Within hybrid DFT (HSE06), a randomly mixed alloy of Ni0.75Mg0.25PdF6 (R-3) is found to have a calculated band gap of 3.4 eV.
Na2CdPd2O6 (C2/m) was studied in hybrid DFT (HSE06), where its calculated band gap equals 2.6 eV.
Within WC, Cs2PoI6 (Fm-3m) is found to have a calculated band gap of 1.5 eV.
MgZrIrTl (F-43m) was studied in DFT-PBEsol, where its calculated band gap equals 0.7 eV.
Within MS-PBEl, NaIr2 (Fd-3m) (same cell size and shape as NaPt2) is found to have a calculated band gap of 0.0 eV.
Cu5AlO3S (P1) was studied in r2SCAN+rVV10, where its calculated band gap equals 0.0 eV.
Ba2SrO3 (P-3m1) was studied in evGW0@r2SCAN, where its calculated band gap equals 4.0 eV.
BaSrMgS3 (Pnma) was studied in hybrid DFT (HSE06), where its calculated band gap equals 3.3 eV.
Within hybrid DFT (HSE06), PtCrTe4 (P2/m) is found to have a calculated band gap of 0.0 eV.
Within DFT (r2SCAN), Ag8Zn3NiSc4F28 (P-1) is found to have a calculated band gap of 2.2 eV.
Measurements on CaCl2 (Pnnm) find a band gap of 10.5 eV (single crystal, XPS and quantum yield). Within hybrid DFT (HSE06), CaCl2 (Pbcn) is found to have a calculated band gap of 7.2 eV.
Cs2RbRhF6 (R-3) (+0.75% [11-20]/[0001] shear strain) was studied in hybrid DFT (HSE06), where its calculated band gap equals 4.7 eV.